Calculated properties

| Formula | Space group | Case | Functional | Result |
|---|---|---|---|---|
| Au$_{2}$GaAl$_{6}$ | Immm, No. 71 | - | DFT-r2SCAN | energy above hull 0.0 meV/atom; cohesive energy 3.80 eV/atom; states at Fermi level 0.18 per eV per atom; unenhanced Sommerfeld coefficient 3.87 mJ/(mol K²); density 6.39 g/cm³; formation energy with spin-orbit coupling -0.359 eV/atom |
| Cr$_{2}$ZrS$_{4}$ | C2/m, No. 12 | - | DFT-r2SCAN | isochoric heat capacity (50 K) 26.6 J/(mol K); isochoric heat capacity (100 K) 83.3 J/(mol K); isochoric heat capacity (200 K) 140.0 J/(mol K); isochoric heat capacity (298 K) 157.5 J/(mol K); isochoric heat capacity (600 K) 170.1 J/(mol K); isochoric heat capacity (1000 K) 172.9 J/(mol K) |
| VCoRuSn | F$\bar{4}$3m, No. 216 | - | DFT-r2SCAN | energy above hull 31 meV/atom; cohesive energy 4.91 eV/atom; states at Fermi level 0.14 per eV per atom; unenhanced Sommerfeld coefficient 1.32 mJ/(mol K²); density 9.54 g/cm³; formation energy with spin-orbit coupling -0.171 eV/atom |
| Ag7Au2In2 | C2/m | - | DFT-r2SCAN | energy above hull 97 meV/atom; cohesive energy 2.90 eV/atom; states at Fermi level 0.29 per eV per atom; unenhanced Sommerfeld coefficient 7.5 mJ/(mol K²); density 10.97 g/cm³; formation energy with spin-orbit coupling -0.010 eV/atom |
| Ca2Sb2O7 | Fd-3m | - | DFT-r2SCAN | isochoric heat capacity (50 K) 20 J/(mol K); isochoric heat capacity (100 K) 77 J/(mol K); isochoric heat capacity (200 K) 163 J/(mol K); isochoric heat capacity (298 K) 207 J/(mol K); isochoric heat capacity (600 K) 253 J/(mol K); isochoric heat capacity (1000 K) 266 J/(mol K) |
| GaAl$_{2}$Sb$_{3}$ | Cc, No. 9 | - | r2SCAN+rVV10, harmonic | top of the phonon spectrum by r2SCAN 333 cm⁻¹; vibrational entropy at 298 K by r2SCAN 204.6 J/(mol K); most imaginary phonon (negative, or 0 if there is none) by r2SCAN 0 cm⁻¹; root-mean-square displacement of Sb along one axis at 0 K by r2SCAN 0.039 Å; mean frequency of Sb's vibrations by r2SCAN 124 cm⁻¹; mean force constant of Sb by r2SCAN 150 N/m |
| Au2InSn | Pm | - | DFT-r2SCAN | energy above hull 29 meV/atom; cohesive energy 3.31 eV/atom; states at Fermi level 0.33 per eV per atom; unenhanced Sommerfeld coefficient 3.16 mJ/(mol K²); density 11.98 g/cm³; formation energy with spin-orbit coupling -0.188 eV/atom |
| La$_{3}$Bi$_{2}$Te$_{3}$ | P4/nmm, No. 129 | temperature: 300 | self-consistent phonons (a learned potential corrected by r2SCAN+rVV10, on DFT's structure as the potential relaxed it when warm) | vibrational entropy at 300 K by SCPH in a potential corrected to r2SCAN 377.6 J/(mol K); temperature from which it is stable by SCPH in a potential corrected to r2SCAN 0.0 K; anharmonicity σ, without zero-point motion, at 300 K by SCPH in a potential corrected to r2SCAN 0.20 |
| LaRhBi | Pnma, No. 62 | - | DFT-r2SCAN | energy above hull 36 meV/atom; cohesive energy 4.75 eV/atom; states at Fermi level 0.89 per eV per atom; unenhanced Sommerfeld coefficient 6.27 mJ/(mol K²); density 10.09 g/cm³; formation energy with spin-orbit coupling -0.831 eV/atom |
| Mn5Fe | Cmmm | - | PBEsol+DMFT | electronic heat capacity coefficient γ 43.554 mJ/(mol K²) |
| Ni4AuAl3 | P4/mmm | - | DFT-r2SCAN | energy above hull 33 meV/atom; cohesive energy 4.60 eV/atom; states at Fermi level 0.54 per eV per atom; unenhanced Sommerfeld coefficient 10.24 mJ/(mol K²); density 8.67 g/cm³; formation energy with spin-orbit coupling -0.509 eV/atom |
| LuScSi$_{2}$O$_{7}$ | C2, No. 5 | - | DFT-PBEsol | mean linear thermal expansion coefficient at 300 K 1.845 10⁻⁶/K; mean Grüneisen parameter at 300 K 0.359; heat capacity at constant pressure at 300 K 187.7 J/(mol K); entropy at 298.15 K 180.8 J/(mol K) |